First-principles data

HSE06 + spin-orbit coupling gives electrons as charge carriers in ordered Mg₀.₇₅Zn₀.₂₅Te (space group P-43m) a thermopower S with 1e+18 carriers/cm³ at 300 K of -314 μV/K, a thermopower S with 1e+19 carriers/cm³ at 300 K of -153 μV/K and a thermopower S with 1e+20 carriers/cm³ at 300 K of -49 μV/K.
r2SCAN + spin-orbit coupling gives electrons in Zn2SiO5 (space group Imm2) a thermopower S with 1e+18 carriers/cm³ at 300 K of -410 μV/K, a thermopower S with 1e+19 carriers/cm³ at 300 K of -219 μV/K and a thermopower S with 1e+20 carriers/cm³ at 300 K of -72 μV/K.
HSE06 + spin-orbit coupling predicts that p-type carriers in Ca₆Ge₂O (space group Fm-3m) has a thermopower S with 1e+18 carriers/cm³ at 300 K of 607 μV/K, a thermopower S with 1e+19 carriers/cm³ at 300 K of 409 μV/K, a thermopower S with 1e+20 carriers/cm³ at 300 K of 220 μV/K and a thermopower S with 1e+21 carriers/cm³ at 300 K of 87 μV/K.
r2SCAN + spin-orbit coupling gives electrons in NaBeAs (space group P63/mmc) a thermopower S with 1e+18 carriers/cm³ at 300 K of -601 μV/K, a thermopower S with 1e+19 carriers/cm³ at 300 K of -404 μV/K, a thermopower S with 1e+20 carriers/cm³ at 300 K of -214 μV/K and a thermopower S with 1e+21 carriers/cm³ at 300 K of -78 μV/K.